monoclinic PuK2Cl6 in No. 12; MACE-MPA-0 (machine-learned potential); unit cell volume (18 atoms): 611.9 Å³
orthorhombic C4H6N2S2Ge in No. 59; rVV10; unit cell volume: 390.5 Å³; number of atoms in the cell: 30